DFT results

* SnCrS₂ (space group R-3m): DFT (r2SCAN) r2SCAN saturation magnetization μ_0M_s 0.00 T